Mn dissolved in Cu; r²SCAN; slope of the stacking-fault energy -0.413 mJ/m² per at.%; stacking-fault energy of the pure metal 51.074 mJ/m²; volume added per dissolved atom 3.477 Å³